Calculated properties

Co5NiPt6 [Immm] was studied in r2SCAN, where its cell volume V equals 320.6 Å³ and its number of formula units Z equals 2.
gamma-Sn3N4 was studied in revPBE, where its conventional cell volume equals 774.5 Å³ and its number of atoms in the cell equals 56.
Within PBEsol+D3, Na2SrPbI6 [R3] is found to have a cell volume V (hexagonal axes) of 1162 Å³ and a number of atoms in the cell of 30.
Y2NiSi3 [No. 191] was studied in r2SCAN, where its volume of the conventional unit cell equals 221.4 Å³ and its number of formula units Z equals 2.
La4Bi3Te [P2/c] was studied in PBEsol, where its unit cell volume equals 553.7 Å³ and its number of formula units Z equals 2.
Sc3NiGa3Ge2 [No. 189] was studied in SG4, where its volume of the conventional unit cell (Z = 1) equals 148.1 Å³ and its volume per atom equals 16.46 Å³.
Within r2SCAN, Cr6PdGa [No. 200] is found to have a unit cell volume of 96.16 Å³ and a number of atoms in the cell of 8.
Ta4CN [No. 11] was studied in PET-OMat-S (machine-learned potential), where its unit-cell volume equals 164.7 Å³ and its number of formula units Z equals 2.
Within PBE, ZrSi3C2Ge2 [No. 160] is found to have a unit cell volume (hexagonal axes) of 368.3 Å³ and a number of atoms in the cell of 24.
Within r2SCAN, SrSn2 [No. 194] is found to have a cell volume V (Z = 2) of 202.9 Å³.
Na2ScTiO4 [No. 10] was studied in r2SCAN, where its cell volume (8 atoms) equals 89.66 Å³.
Within r2SCAN, La5Si3O13 [P63/m] is found to have a unit cell volume (Z = 2) of 598.5 Å³.
Pb2Zn2Se3Te [No. 5] was studied in MACE-MPA-0 (machine-learned potential), where its unit cell volume equals 514.6 Å³ and its number of formula units Z equals 2.
Within PBEsol, cubic Na3SbSe4 [I-43m] is found to have a unit cell volume of 406.3 Å³ and a number of atoms in the cell of 16.
Within PET-OMAD-S (machine-learned potential), cinnabar HgTe is found to have a unit cell volume of 179.2 Å³ and a number of atoms in the cell of 6.
Within MACE-MPA-0 (machine-learned potential), In3NAsSb [P1] is found to have a volume of the conventional unit cell of 155.1 Å³ and a number of atoms in the cell of 6.